As2CuGa3Te2 (space group P-4m2), Mg dopant on a Cu site (Mg(Cu)), defect formation energy minimized over growth conditions
functional: r2SCAN+rVV10 with HSE06 band edges
formation energy with Fermi level at valence band top (charge +1): 0.29 eV
formation energy with Fermi level at valence band top (charge 0): 1.21 eV

lanthanum silver oxide (La3AgO6) (space group P2/m), Ag self-interstitial (Ag(i)), reservoirs: phases into which the host would decompose
functional: r2SCAN with HSE06 band edges
remark: further charges may be stable
formation energy with Fermi level at valence band top (charge +3): -1.51 eV
formation energy with Fermi level at valence band top (charge +2): -0.71 eV
formation energy with Fermi level at valence band top (charge +1): 0.52 eV
formation energy with Fermi level at valence band top (charge 0): 2.09 eV
formation energy with Fermi level at valence band top (charge -1): 3.77 eV

kesterite Ag2SnTe4Zn, Sr dopant on an Ag site (Sr(Ag)), Wyckoff 2c, x = 0, y = 0.5, z = 0.25, in the chemical potential limit that most favors the defect
functional: r2SCAN+rVV10 with HSE06 band edges
formation energy with Fermi level at valence band top (charge +1): 1.11 eV
formation energy with Fermi level at valence band top (charge 0): 1.98 eV
formation energy with Fermi level at valence band top (charge -1): 2.96 eV

BBaF2GaO3 (space group P63/m), N dopant on an O site (N(O)), defect formation energy minimized over growth conditions
functional: r2SCAN with HSE06 band edges
remark: further charges may be stable
formation energy with Fermi level at valence band top (charge +3): 0.24 eV
formation energy with Fermi level at valence band top (charge +2): 0.43 eV
formation energy with Fermi level at valence band top (charge +1): 1.70 eV
formation energy with Fermi level at valence band top (charge 0): 2.85 eV
formation energy with Fermi level at valence band top (charge -1): 6.04 eV